{"compound": "RbLiBeBr4", "space_group": "P21/m", "method": "HSE06", "calculated smallest valence-to-conduction band separation at the same k-point [eV]": 5.35, "calculated band gap including spin-orbit coupling [eV]": 5.32}
{"compound": "Sr2CuO2F2", "space_group": "I4/mmm, tetragonal", "method": "HSE06", "calculated smallest valence-to-conduction band separation at the same k-point [eV]": 3.25}
{"compound": "Tl3Ca2HgF9", "space_group": "P-3m1", "method": "r²SCAN", "calculated smallest valence-to-conduction band separation at the same k-point [eV]": 4.10, "calculated band gap including spin-orbit coupling [eV]": 3.80}
{"compound": "Y2ScN3", "space_group": "Immm, orthorhombic", "method": "HSE06", "calculated smallest valence-to-conduction band separation at the same k-point [eV]": 1.55, "calculated band gap including spin-orbit coupling [eV]": 1.01}
{"compound": "C7H16N2O4S", "space_group": "P-1", "method": "HSE06", "calculated smallest valence-to-conduction band separation at the same k-point [eV]": 6.12, "calculated band gap including spin-orbit coupling [eV]": 6.03}
{"compound": "BaSnO2", "space_group": "P2_1/c, monoclinic", "method": "HSE06", "calculated smallest valence-to-conduction band separation at the same k-point [eV]": 2.22, "calculated band gap including spin-orbit coupling [eV]": 2.21, "calculated minimum direct band gap with spin-orbit coupling [eV]": 2.21}
{"compound": "FeSn2F11", "space_group": "Ibam, orthorhombic", "method": "HSE06", "calculated smallest valence-to-conduction band separation at the same k-point [eV]": 4.67, "calculated band gap including spin-orbit coupling [eV]": 4.65}
{"compound": "K2U2ZrS6", "space_group": "C2/m, monoclinic", "method": "HSE06", "calculated smallest valence-to-conduction band separation at the same k-point [eV]": 0.34}
{"compound": "TiSbO3Cl", "space_group": "C2/m, monoclinic", "method": "HSE06", "calculated smallest valence-to-conduction band separation at the same k-point [eV]": 3.03, "calculated band gap including spin-orbit coupling [eV]": 2.73, "calculated minimum direct band gap with spin-orbit coupling [eV]": 3.00}
{"compound": "Ta3Co3GaSiAs", "space_group": "C222", "method": "HSE06", "calculated smallest valence-to-conduction band separation at the same k-point [eV]": 1.38}
{"compound": "Fr2LiCmI6", "space_group": "Fm-3m", "method": "r²SCAN+rVV10", "calculated smallest valence-to-conduction band separation at the same k-point [eV]": 2.79, "calculated band gap including spin-orbit coupling [eV]": 2.42}
{"compound": "CsBiO3", "space_group": "R-3", "method": "HSE06", "calculated smallest valence-to-conduction band separation at the same k-point [eV]": 2.55, "calculated band gap including spin-orbit coupling [eV]": 2.44, "calculated minimum direct band gap with spin-orbit coupling [eV]": 2.57}
{"compound": "TiPo3O8", "space_group": "Ia-3", "method": "HSE06", "calculated smallest valence-to-conduction band separation at the same k-point [eV]": 4.34, "calculated band gap including spin-orbit coupling [eV]": 3.72, "mass density [g/cm3]": 8.26, "ΔE vs. competing phases [meV atom⁻¹]": 24}
{"compound": "K2Ac2PaTe6", "space_group": "C2/m, monoclinic", "method": "HSE06", "calculated smallest valence-to-conduction band separation at the same k-point [eV]": 2.40}
{"compound": "Si2O3Cl2", "space_group": "R-3, rhombohedral", "method": "HSE06", "calculated smallest valence-to-conduction band separation at the same k-point [eV]": 7.53}
{"compound": "Ti2CoIrSb2", "space_group": "Pm, monoclinic", "method": "HSE06", "calculated smallest valence-to-conduction band separation at the same k-point [eV]": 1.43, "calculated band gap including spin-orbit coupling [eV]": 1.19, "calculated minimum direct band gap with spin-orbit coupling [eV]": 1.35}